As measured, V3Ge (Pm-3n) has a bulk modulus of 168 GPa. With r2SCAN+rVV10, we obtain for A15 V$_3$Ge in Pm$\bar{3}$n, #223 a bulk modulus of 201 GPa. Calculations on orthorhombic Zr$_5$Ru$_6$Zn in Immm, #71 with DFT-r2SCAN yield a bulk modulus of 193 GPa.